Calculated properties

Crystal & Space group & Case & Theory & Result \\
\hline
Pt7Ag & Fm-3m & - & r²SCAN & field gradient Vzz (Ag) 0.00 ×10²¹ V/m² \\
Li$_{2}$BaZn$_{2}$Si$_{2}$ & R$\bar{3}$m & - & r²SCAN & plasma frequency 2.82 eV; rms Fermi velocity 4.67 ×10⁵ m/s; resistivity times mean free path 31.1 ×10⁻¹⁶ Ω m²; lowest plasma frequency 2.12 eV; highest plasma frequency 3.12 eV; resistivity times mean free path along best axis 25.9 ×10⁻¹⁶ Ω m² \\
SrGa$_{4}$O$_{7}$ & C2/c & at 600 K & r²SCAN & lattice thermal conductivity (a) 2.3 W/(m K); lattice thermal conductivity (b) 2.1 W/(m K); lattice thermal conductivity (c) 3.3 W/(m K) \\
Ta7Nb9 & Pm-3m & - & r²SCAN & plasma frequency 7.98 eV; rms Fermi velocity 5.74 ×10⁵ m/s; resistivity times mean free path 4.72 ×10⁻¹⁶ Ω m² \\